Computed values

Task: estimate the DFT-HSE06 result for interstitial P in hexagonal boron nitride.
Answer: transition level above valence band (+2/+1) 0.35 eV, transition level below conduction band (+2/+1) 5.17 eV, transition level above valence band (+1/0) 1.84 eV, transition level below conduction band (+1/0) 3.68 eV, transition level above valence band (0/-1) 2.79 eV and transition level below conduction band (0/-1) 2.72 eV

Q: What does DFT (LDA) give for InSc3N4 (No. 160)?
A: The computed smallest direct gap is 1.888 eV.

Task: estimate the BEEF-vdW result for NbWSe4 (No. 10).
Answer: density of states within about 0.2 eV of the Fermi level 0.489 states/eV per atom

Q: What does DFT-r2SCAN give for CuAu5Zn6 (No. 71)?
A: The volume is 15 Å³ per atom.

Q: What does r2SCAN+rVV10 with HSE06 band edges give for Sb-site C in CdAlSbS (No. 160) (in the growth that favours it most)?
A: The formation energy with Fermi level at valence band top (charge 0) is 3.04 eV and the formation energy with Fermi level at valence band top (charge -1) is 3.09 eV.

Q: What does anisotropic Eliashberg theory in r2SCAN give for Pt2CuIn (No. 123)?
A: The superconducting temperature by anisotropic Eliashberg theory in r2SCAN is 0.0 K.

Q: What does r2SCAN+U give for TlPu2O6 (No. 149)?
A: The mean Bader basin volume (Tl) is 17.2 Å³, the mean Bader basin volume (Pu) is 15.8 Å³ and the mean Bader basin volume (O) is 14.0 Å³.

Task: estimate the DFT-r2SCAN result for SrAu3Ga (No. 129).
Answer: density of states within about 0.2 eV of the Fermi level 0.274 states/eV per atom

Q: What does r2SCAN+rVV10 give for the (10-14) surface of LiGe3SbTe5 (No. 160) (remark: may be polar)?
A: The surface energy is 0.4 J/m².

Task: estimate the DFT-r2SCAN result for LaMg2SnSi (I4mm).
Answer: interband ε2 (0.5 eV) 33, interband ε2 (0.75 eV) 33, interband ε2 (1 eV) 20, interband ε2 (1.25 eV) 13, interband ε2 (1.5 eV) 16 and interband ε2 (2 eV) 19

Task: estimate the DFT-r2SCAN result for MgRu6Ga5 (No. 71).
Answer: nearest neighbours (Ru–Ga) 2.56 Å and nearest neighbours (Mg–Ru) 2.67 Å

Q: What does r2SCAN+U give for AcFeHfO5 (C2/c)?
A: The electron effective mass is 29.00 electron masses.

Q: What does r2SCAN+rVV10 give for CuBe2GaTe4 (I-42m)?
A: The bulk modulus is 60 GPa.

Task: estimate the DFT-PBEsol result for Na2TiSe3 (Imm2).
Answer: volume 30 Å³ per atom

Task: estimate the DFT-HSE06 result for SrMoF6 (P312) (+1.6% biaxial strain in the (11-20) plane) (remark: doubtful: the cells may differ in a second way, such as a distortion that only some of them made, so their differences needn't come from the stated change).
Answer: lowest optical phonon at the zone centre (negative if imaginary) 61.93 cm⁻¹

Q: What does DFT-r2SCAN give for LaZn3As3 (No. 148)?
A: The nearest neighbours (Zn–As) is 2.51 Å and the nearest neighbours (La–As) is 3.05 Å.